First-principles data

Formula  Symmetry  Case  Functional  Remark  Result
NdTlS₂  R-3m, #166  Co substituting for Nd  r²SCAN+rVV10 with HSE06 band edges  further charges may be stable; 4f levels left out  transition level above valence band (-1/-2) 0.98 eV; transition level below conduction band (-1/-2) 1.18 eV
theta-alumina  -  Al monovacancy  DFT (r2SCAN)  v_Al(-3) may not be converged  transition level above valence band (-2/-3) 1.58 eV
SiS2  P21/c  interstitial H  r²SCAN+rVV10 with HSE06 band edges  -  transition level above valence band (+1/-1) 2.38 eV; transition level below conduction band (+1/-1) 1.71 eV
ZnCa₂N₂  I4/mmm, #139  interstitial N  hybrid DFT (HSE06)  -  transition level above valence band (+1/0) 0.50 eV; transition level below conduction band (+1/0) 1.15 eV; transition level above valence band (0/-1) 1.11 eV; transition level below conduction band (0/-1) 0.53 eV